r2SCAN + spin-orbit coupling predicts that electron transport in SrSnSeS (Pmm2) (remark: The undoped crystal's own electrons and holes change the coefficient by 10 μV/K or more up to 10¹⁸ per cm³ at 600 K and up to 10¹⁹ at 900 K, and the second set's often at heavier doping and lower temperature too. Those values, of which some even have their sign reversed, hang on the gap, and on giving electrons and holes the same relaxation time. r2SCAN usually makes a gap too narrow. HSE06 gives these bands a gap of 0.47 eV) has a highest power factor over relaxation time (with a coefficient of at least 100 microvolt per K, 300 K) of 2.1 ×10¹⁰ W/(m K² s), a highest power factor over relaxation time (with a coefficient of at least 100 microvolt per K, 600 K) of 7.8 ×10¹⁰ W/(m K² s) and a highest power factor over relaxation time (with a coefficient of at least 100 microvolt per K, 900 K) of 26 ×10¹⁰ W/(m K² s).